With r2SCAN+rVV10, we obtain for W2Re2S3Te5 in P3m1 (remark: doubtful) a cell volume V of 271.0 Å³ and a number of atoms in the cell of 12.

With HSE06, we obtain for orthorhombic LaYRu2Co2B4 in C222 a cell volume V of 277.2 Å³ and a number of formula units Z of 2.

Calculations on hexagonal TbRhSn intermetallic in P-62m with PBE yield a cell volume V (Z = 3) of 192.4 Å³.

With PET-MAD-S 1.6 (machine-learned potential), we obtain for orthorhombic palladium platinum germanide (Pd2Pt4Ge3) in Amm2 a cell volume V (18 atoms) of 277.8 Å³.